K₂BaCr₂O₈ in #166, holes
functional: r2SCAN + SOC
300 K Seebeck coefficient when doped to 1e+18 carriers per cubic centimeter: 671 μV K⁻¹
300 K Seebeck coefficient when doped to 1e+19 carriers per cubic centimeter: 472 μV K⁻¹
300 K Seebeck coefficient when doped to 1e+20 carriers per cubic centimeter: 276 μV K⁻¹
300 K Seebeck coefficient when doped to 1e+21 carriers per cubic centimeter: 107 μV K⁻¹

Ag6SiO4(SeO4) in I41/amd, electrons
functional: HSE06 + SOC
300 K Seebeck coefficient when doped to 1e+18 carriers per cubic centimeter: -426 μV K⁻¹
300 K Seebeck coefficient when doped to 1e+19 carriers per cubic centimeter: -234 μV K⁻¹
300 K Seebeck coefficient when doped to 1e+20 carriers per cubic centimeter: -77 μV K⁻¹

AsSe₂ in #12, holes
functional: HSE06 + SOC
300 K Seebeck coefficient when doped to 1e+18 carriers per cubic centimeter: 486 μV K⁻¹
300 K Seebeck coefficient when doped to 1e+19 carriers per cubic centimeter: 289 μV K⁻¹
300 K Seebeck coefficient when doped to 1e+20 carriers per cubic centimeter: 103 μV K⁻¹
300 K Seebeck coefficient when doped to 1e+21 carriers per cubic centimeter: 38 μV K⁻¹

W3MoTe2Se6 in P-6m2, holes
functional: HSE06 + SOC
300 K Seebeck coefficient when doped to 1e+18 carriers per cubic centimeter: 562 μV K⁻¹
300 K Seebeck coefficient when doped to 1e+19 carriers per cubic centimeter: 364 μV K⁻¹
300 K Seebeck coefficient when doped to 1e+20 carriers per cubic centimeter: 168 μV K⁻¹
300 K Seebeck coefficient when doped to 1e+21 carriers per cubic centimeter: 26 μV K⁻¹